DFT results

When GaBAs2 [#115] is calculated with PBEsol, the cell volume V (Z = 2) is 142.5 Å³.
We ran r2SCAN+rVV10 on ZrWS2Te2 [#156] and found that its cell volume V (Z = 1) is 143.5 Å³ and its volume per atom is 23.92 Å³.
We ran r2SCAN on Ti3Re2AlB4 [#194] and found that its cell volume V (20 atoms) is 225.0 Å³.
We ran PBEsol on B2 PdCu and found that its cell volume V (2 atoms) is 25.99 Å³ and its volume per atom is 13.00 Å³.
We ran r2SCAN on MgLi2SiSSe3 [Cm] and found that its cell volume V is 360.0 Å³, its number of formula units Z is 2 and its volume per atom is 22.50 Å³.
We ran LDA on CoPdSi4 [#123] and found that its cell volume V (Z = 1) is 82.73 Å³ and its volume per atom is 13.79 Å³.
When MgS [#186] is calculated with SevenNet-0 (machine-learned potential), the cell volume V (Z = 4) is 184.9 Å³.
We ran r2SCAN on DyMgPd [#189] and found that its cell volume V is 192.6 Å³, its number of atoms in the cell is 9 and its volume per atom is 21.40 Å³.
When PtAlO4 [#47] is calculated with PBEsol, the cell volume V (Z = 2) is 120.3 Å³.